DFT results

With DFT-r2SCAN, we obtain for a vanadium dopant on a molybdenum site in A15 Mo3Ge [Pm-3n, no. 223] (substitution level 1/24) a ΔE_sub of -0.65 eV.

With DFT-r2SCAN, we obtain for Mn_{In} in L12 Ni3In (substitution level 1/8) (remark: doubtful) a ΔE_sub of -0.43 eV.

With SevenNet-l3i5 (machine-learned potential), we obtain for Ru_{Co} in TaCoGe [F-43m, no. 216] (substitution level 1/8) a ΔE_sub of -0.23 eV.

With DFT-r2SCAN, we obtain for Zr_{Sn} in Cu2ZnSnS4 [I-42m, no. 121] (substitution level 1/4) a ΔE_sub of -3.05 eV.